Simulation summary

MACE-MPA-0 (machine-learned potential) run on Ba2IrH5 (I4mm) finished: polycrystalline shear modulus in the Voigt-Reuss-Hill approximation = 17.23 GPa, Hill-averaged Young's modulus = 44.42 GPa, c11 = 50.86 GPa, c12 = 26.32 GPa, c13 = 23.74 GPa, c33 = 68.09 GPa